Computed values

KSi2P3 (C2/c) by r2SCAN meta-GGA => theoretical energy gap 1.23 eV
BaAlSi4O3N5 (Cmc21) by r2SCAN meta-GGA => incompressibility 149 GPa
amorphous Si<sub>22.6</sub>Ca<sub>11.3</sub>Al<sub>3.8</sub>O<sub>62.3</sub> by r2SCAN+rVV10 (remark: a learned potential made the glass) => material density 2.654 g/cc, modulus of elasticity in tension 68.289 GPa, average cation coordination number 4.632, average bond distance 1.940 Å, per-atom formation energy -3.129 eV/atom
Rh in contact with InP (110) by r2SCAN meta-GGA => specific interface energy γi -1.24 J/m^2
scandium plutonium iodide ScPuI6 (#12) by r2SCAN+rVV10 => electron effective mass me* at 6° from c 23 m_0
rubidium ruthenium oxide Rb4RuO4 (#87) by r2SCAN shifted to the HSE06 gap => zero-frequency electronic refractive index 1.93, high-frequency relative permittivity 3.71, 589 nm refractive index 2.03, birefringence in the long-wavelength limit 0.255, optical anisotropy Δn (589 nm) 0.317, direct absorption edge (α = 1 μm⁻¹) 2.21 eV
CClF3(31-42) (#160) by r2SCAN+rVV10 => surface energy σ 0.08 J/m^2
LaPt5Ga2 (Immm) by r2SCAN meta-GGA => optical dielectric constant (real part, 633 nm) 1.4, imaginary permittivity ε″ at 633 nm 25